Q: What does DFT (r2SCAN) give for CaPd2Ga (Pnma, No. 62)?
A: The cell volume V is 296.2 Å³ and the number of formula units Z is 4.

Q: What does DFT (r2SCAN) give for AgCdGaTe3 (P1, No. 1)?
A: The unit cell volume is 193.6 Å³ and the number of formula units Z is 1.

Q: What does DFT-PBE give for ordered Zr0.5Hf0.5O2 (P-4m2, No. 115)?
A: The volume of the conventional unit cell (6 atoms) is 68.31 Å³.

Task: estimate the DFT (r2SCAN) result for Rb2TiBrCl5 (I4mm, No. 107).
Answer: cell volume (18 atoms) 514.3 Å³

Q: What does hybrid DFT (HSE06) give for PbFCl-type BaFBr?
A: The volume of the conventional unit cell is 153.8 Å³, the number of atoms in the cell is 6 and the volume per atom is 25.62 Å³.

Task: estimate the DFT (r2SCAN) result for MgCuO2 (P4/mmm, No. 123).
Answer: unit cell volume (4 atoms) 39.88 Å³ and volume per atom 9.971 Å³

Task: estimate the r2SCAN+rVV10 result for CaZn2F6 (Pbcn, No. 60).
Answer: cell volume 430.9 Å³ and number of atoms in the cell 36

Task: estimate the MS-B86bl result for La2PtCuN (P4/mmm).
Answer: volume of the conventional unit cell 100.2 Å³, number of atoms in the cell 5 and volume per atom 20.03 Å³

Q: What does DFT (r2SCAN) give for V5Mo4Cr (P4/mmm, No. 123)?
A: The conventional cell volume (10 atoms) is 140.2 Å³.

Q: What does hybrid DFT (HSE06) give for CaLaRhPd (C2, No. 5)?
A: The unit cell volume (8 atoms) is 188.7 Å³.

Task: estimate the DFT (r2SCAN) result for Ta2NbN3 (Cmcm).
Answer: volume of the unit cell (Z = 4) 254.9 Å³

Task: estimate the PET-OMat-S (machine-learned potential) result for ordered SrAuAs0.5P0.5 (Amm2, No. 38).
Answer: unit cell volume (12 atoms) 314.1 Å³

Task: estimate the r2SCAN+rVV10 result for lutetium orthoniobate (Cmc2_1, No. 36).
Answer: volume of the unit cell (24 atoms) 307.3 Å³ and volume per atom 12.80 Å³

Q: What does DFT-PBEsol give for Zr4AlSiN2 (P-6m2, No. 187)?
A: The unit cell volume (Z = 1) is 124.7 Å³.

Q: What does DFT (r2SCAN) give for K2PtO3 (C2/m, No. 12)?
A: The cell volume is 338.2 Å³ and the number of atoms in the cell is 24.

Q: What does hybrid DFT (HSE06) give for CaCo2Sn7 (I4/mmm)?
A: The conventional cell volume is 435.0 Å³ and the number of formula units Z is 2.